Computed values

Compound	Space group	Case	Functional	Remark	Result
Rb2InBr3	C2/c, #15	-	DFT-HSE06	-	computed band gap 3.70 eV
Mn3Ni	P6_3/mmc, #194	(0001) slab, terminated by Mn3Ni over Mn3Ni	DFT-r2SCAN	-	work function 4.59 eV
Ca7CuPt2O12	C2, #5	-	r2SCAN+rVV10	the magnetic order is undecided	largest atomic moment 0.63 μB; magnetisation 0.04 T; lead of parallel spins over the best other order -1 meV per magnetic atom
La2Al2GeS8	Cmc2_1, #36	-	DFT-r2SCAN	signs depend on the cell's orientation	second-harmonic coefficient (d33) 5.94 pm/V; second-harmonic coefficient (d32) 2.19 pm/V; second-harmonic coefficient (d31) -0.50 pm/V
Cu2Al2TeS3	C2, #5	point defect v_S, multiplicity 4, Wyckoff letter c, fractional position 0.25, 0.28, 0.74	r2SCAN with HSE06 band edges	further charges may be stable	zero phonon line (hole capture at charge -1) 1.79 eV; relaxation energy (hole capture at charge -1) 0.23 eV; mean phonon energy (hole capture at charge -1) 29 meV; lower bound on the Huang Rhys factor (hole capture at charge -1) 8.0; classical barrier to nonradiative capture (hole capture at charge -1) 2.68 eV; emission peak if radiative (hole capture at charge -1) 1.56 eV
high-temperature La2WO6	-	point defect O_i	r2SCAN with HSE06 band edges	further charges may be stable	unpaired electrons (charge +3) 1; unpaired electrons (charge +1) 1; unpaired electrons (charge 0) 0.00; unpaired electrons (charge -1) 1; unpaired electrons (charge -2) 0.00
MnFePt2Ni4	Pmm2, #25	(001)-plane biaxial strain: +0.8%	DFT-r2SCAN	-	net magnetic moment 1.32 μB per atom
MgSn2O3	Cmcm, #63	-	r2SCAN+rVV10	-	computed band gap 1.04 eV